Calculated properties

AgSnGeO5 (C2/c) | r2SCAN | energy offset ΔE to the next same-spin valence band 0.00 eV
orthorhombic RbYbCoO<sub>3</sub> (#63) | r2SCAN+U | energy offset ΔE to the next same-spin valence band 0.11 eV
monoclinic Sr<sub>3</sub>Mn<sub>2</sub>VO<sub>9</sub> (#13) | r2SCAN+U | energy offset ΔE to the next same-spin valence band 0.19 eV
hexagonal Ba<sub>3</sub>OsN<sub>3</sub> (#176) | r2SCAN | energy offset ΔE to the next same-spin valence band 0.00 eV